{"compound": "strontium oxide (SrO)", "space_group": "No. 194", "system": "starting from the wurtzite structure", "method": "DFT (PBEsol)", "entropy (298.15 K) [J/(mol K)]": 54.12, "experimental value": "SrO (Fm-3m): standard entropy 54.4 J/(mol K) (298 K)"}